Simulation summary

When the MnO₈Si₂Sr₃(112̄0) surface (P3̄m1, No. 164) (terminated by 2 O, with Sr₃MnSi₂O₄ beneath) is calculated with r²SCAN+U, the empty surface state depth below EC is 0.98 eV and the half the trace of the surface stress tensor (tensile positive) is 1.0 N/m.
We ran r²SCAN+U on the BF₅Fe(100) surface (C2/c, No. 15) (F-terminated, with F and FeBF beneath) and found that its empty surface state depth below EC is 0.39 eV and its half the trace of the surface stress tensor (tensile positive) is 0.2 N/m.